{"compound": "Ba₂Ag₂TeSeF₂", "space_group": "P4mm", "method": "r2SCAN", "remark": "without LO-TO splitting", "top zone-centre optical mode [cm^-1]": 255}
{"compound": "Y₂Si₃O₃N₄", "space_group": "P4̄2₁m", "method": "r²SCAN+rVV10", "shear modulus of elasticity [GPa]": 104, "modulus of elasticity [GPa]": 260}